First-principles data

LiIn7 [P-6m2]; DFT (LDA); unit cell volume 188.3 Å³; number of atoms in the cell 8; volume per atom 23.54 Å³
BeCdO2 [I-42d]; PET-OMat-S+D3(BJ) (machine-learned potential); volume of the conventional unit cell (16 atoms) 168.0 Å³